Calculated properties

Sn5SiN8 [No. 166] / AM05 / volume of the unit cell (hexagonal axes) 520.3 Å³ / number of formula units Z 3 / volume per atom 12.39 Å³
ZnMg3O4 [No. 12] / LDA / volume of the unit cell 148.9 Å³ / number of formula units Z 2 / volume per atom 9.309 Å³
WLa2O6 [No. 121] / HSE06 / volume of the unit cell 298.4 Å³ / number of formula units Z 2 / volume per atom 16.58 Å³
Ga3AgZr3 [No. 12] / r2SCAN / volume of the unit cell 529.5 Å³ / number of atoms in the cell 28
Cu3BaO4 [No. 223] / r2SCAN / volume of the unit cell (Z = 2) 200.9 Å³
NbLi3Se2Te2 [No. 35] / PBEsol (remark: doubtful: two programs disagree under PBEsol) / volume of the unit cell 511.3 Å³ / number of formula units Z 2
LiGa2BrCl6 [C2] / r2SCAN+rVV10 / volume of the unit cell 553.2 Å³ / number of formula units Z 2 / volume per atom 27.66 Å³
Cu3InY2 [No. 99] / PET-OMat-S (machine-learned potential) / volume of the unit cell (6 atoms) 117.9 Å³
ZnLaAs [No. 194] / PBE / volume of the unit cell (6 atoms) 136.9 Å³ / volume per atom 22.82 Å³
Cd5HgS3Se3 [P3m1] / rev-vdW-DF2 / volume of the unit cell 335.2 Å³ / number of atoms in the cell 12
AuAgMgCa [No. 8] / r2SCAN / volume of the unit cell 179.3 Å³ / number of atoms in the cell 8
IrTe6Cl3 [No. 167] / r2SCAN+D4 / volume of the unit cell (hexagonal axes) 1768 Å³ / number of formula units Z 6 / volume per atom 29.47 Å³